Calculated properties

With r²SCAN+rVV10, we obtain for Al₂BaSb₄ (#12) a unit-cell volume (Z = 2) of 471.5 Å³. With PET-OMat-S (machine-learned potential), we obtain for CuF₈Mn₃ (#111) a volume of the conventional unit cell (12 atoms) of 144.3 Å³. With DFT (LDA), we obtain for zirconium germanate (#119) a conventional cell volume of 145.8 Å³ and a number of formula units Z of 2. With PET-OMAD-S (machine-learned potential), we obtain for AlGaNSb (#26) a unit-cell volume of 145.2 Å³ and a number of atoms in the cell of 8. With r²SCAN+rVV10, we obtain for CsPaTe2Cl (P21/m) a unit-cell volume of 397.6 Å³ and a number of formula units Z of 2. With rVV10, we obtain for 1T-NbTe2 (P-3m1) a cell volume of 83.85 Å³ and a number of atoms in the cell of 3. With DFT-PBEsol, we obtain for In2PAs (P3m1) a unit cell volume of 107.1 Å³ and a number of formula units Z of 1. With DFT-PBEsol, we obtain for Co₃Pd (#47) a cell volume V (Z = 1) of 46.33 Å³. Calculations on AgGaPdZn (#216) with optB88-vdW yield a unit cell volume (16 atoms) of 253.9 Å³ and a volume per atom of 15.87 Å³. Calculations on Pb3Zr2O7 (I4/mmm) with MACE-MPA-0 (machine-learned potential) yield a cell volume V of 375.7 Å³ and a number of atoms in the cell of 24. With r²SCAN+D3(BJ)-ATM, we obtain for yttrium diselenide (#2) a unit cell volume (Z = 2) of 157.5 Å³. With MS-PBEl, we obtain for Cr₃Sb₂V₃ (#155) a conventional cell volume (hexagonal axes) of 335.5 Å³, a number of atoms in the cell of 24 and a volume per atom of 13.98 Å³. Calculations on LaTeSe2O (P4/nmm) with SevenNet-0 (machine-learned potential) yield a unit cell volume of 250.0 Å³ and a number of atoms in the cell of 10. With DFT-PBEsol, we obtain for Cu₃Ni (#139) a volume of the conventional unit cell (Z = 2) of 88.40 Å³. With DFT (r2SCAN), we obtain for KSn (C2/c) a volume of the unit cell of 1274 Å³, a number of atoms in the cell of 32 and a volume per atom of 39.82 Å³. With DFT-PBEsol, we obtain for C₂FeMg₂Ni₄Rh (#139) a unit-cell volume (Z = 2) of 220.5 Å³.